Computed values

rhombohedral Sr2CuAl (R3m, rhombohedral) by HSE06 -> cell volume V (hexagonal axes) 422.3 Å³, number of atoms in the cell 12
LiScMn2O4 (P4/nmm) by PBE+U -> cell volume V (16 atoms) 194.4 Å³
L12 Pd3Pt (Pm-3m, cubic) by SevenNet-l3i5 (machine-learned potential) -> cell volume V 61.85 Å³, number of atoms in the cell 4
Ta3O7I (Cmcm) by r2SCAN -> cell volume V (Z = 4) 702.7 Å³